A magnesium antisite on the yttrium site in spinel MgY2S4 (in the growth that favours it most) was studied in r2SCAN with HSE06 band edges, where its defect formation energy of the +2 charge state for EF at the valence band edge equals 0.66 eV, its defect formation energy of the 0 charge state for EF at the valence band edge equals 1.47 eV and its defect formation energy of the -1 charge state for EF at the valence band edge equals 2.11 eV.

Within r2SCAN with HSE06 band edges, interstitial Ge in post-perovskite MgGeO3 in Cmcm (in the growth that favours it most) (remark: further charges may be stable) is found to have a defect formation energy of the +1 charge state for EF at the valence band edge of 3.87 eV and a defect formation energy of the 0 charge state for EF at the valence band edge of 7.67 eV.

A tin antisite on the calcium site in orthorhombic Sn2Ca5As6 in Pbam (site 4g at 0.12 0.24 0, in the growth that favours it most) was studied in r2SCAN+rVV10 with HSE06 band edges (remark: further charges may be stable), where its defect formation energy of the +2 charge state for EF at the valence band edge equals 0.87 eV, its defect formation energy of the +1 charge state for EF at the valence band edge equals 0.70 eV and its defect formation energy of the 0 charge state for EF at the valence band edge equals 0.68 eV.

Dy on Hg's site in Mg2HgTe3 in Cc (in the growth that favours it most) was studied in r2SCAN+rVV10 with HSE06 band edges, where its defect formation energy of the +1 charge state for EF at the valence band edge equals 0.17 eV and its defect formation energy of the -1 charge state for EF at the valence band edge equals 3.45 eV.

Within r2SCAN with HSE06 band edges, Li on Mg's site in SrMg2S3 in P-3m1 (in the growth that favours it most) (remark: further charges may be stable) is found to have a defect formation energy of the +1 charge state for EF at the valence band edge of 1.10 eV, a defect formation energy of the 0 charge state for EF at the valence band edge of 1.01 eV and a defect formation energy of the -1 charge state for EF at the valence band edge of 1.49 eV.

Within r2SCAN with HSE06 band edges, a sulfur dopant on a fluorine site in monoclinic TiLiF5 in C2/c (site 4e at 0 0.93 0.25, in the growth that favours it most) (remark: further charges may be stable) is found to have a defect formation energy of the +3 charge state for EF at the valence band edge of -8.35 eV, a defect formation energy of the +2 charge state for EF at the valence band edge of -4.30 eV, a defect formation energy of the +1 charge state for EF at the valence band edge of -1.24 eV, a defect formation energy of the 0 charge state for EF at the valence band edge of 2.25 eV and a defect formation energy of the -1 charge state for EF at the valence band edge of 6.55 eV.

A lithium dopant on a zinc site in orthorhombic ZnMgS2 in Pmc21 (in the growth that favours it most) was studied in r2SCAN with HSE06 band edges, where its defect formation energy of the +1 charge state for EF at the valence band edge equals 1.15 eV, its defect formation energy of the 0 charge state for EF at the valence band edge equals 1.19 eV and its defect formation energy of the -1 charge state for EF at the valence band edge equals 1.97 eV.

Within r2SCAN with HSE06 band edges, Pb on Bi's site in YBi(PO4)2 in I-4m2 (in the growth that favours it most) is found to have a defect formation energy of the 0 charge state for EF at the valence band edge of 1.49 eV and a defect formation energy of the -1 charge state for EF at the valence band edge of 2.97 eV.